Simulation summary

Task: estimate the r²SCAN+rVV10 result for NpSe$_{3}$ (space group P2$_{1}$/m).
Answer: bulk-to-shear modulus ratio 1.94, longitudinal speed of sound 2.72 km/s, shear wave velocity 1.50 km/s, v$_{m}$ 1.67 km/s, θ$_{Debye}$ 166 K and amorphous limit of the lattice thermal conductivity 0.35 W m-1 K-1

Q: What does DFT (r2SCAN) give for LaYNi$_{2}$Ga$_{2}$ (space group P-3m1) (remark: metallic, and in good metals electrons carry most of the heat)?
A: The bulk-to-shear modulus ratio is 5.25, the longitudinal speed of sound is 3.95 km/s, the shear wave velocity is 1.54 km/s, the v$_{m}$ is 1.75 km/s, the θ$_{Debye}$ is 192 K and the amorphous limit of the lattice thermal conductivity is 0.53 W m-1 K-1.

Q: What does DFT (r2SCAN) give for La2ScAlS6 (space group #14)?
A: The bulk-to-shear modulus ratio is 2.14, the longitudinal speed of sound is 5.71 km/s, the shear wave velocity is 3.07 km/s, the v$_{m}$ is 3.42 km/s, the θ$_{Debye}$ is 365 K and the amorphous limit of the lattice thermal conductivity is 0.85 W m-1 K-1.

Q: What does DFT (r2SCAN) give for CaPdAuGe$_{2}$ (space group I-4m2) (remark: metallic, and in good metals electrons carry most of the heat)?
A: The bulk-to-shear modulus ratio is 3.39, the longitudinal speed of sound is 3.92 km/s, the shear wave velocity is 1.80 km/s, the v$_{m}$ is 2.03 km/s, the θ$_{Debye}$ is 225 K and the amorphous limit of the lattice thermal conductivity is 0.58 W m-1 K-1.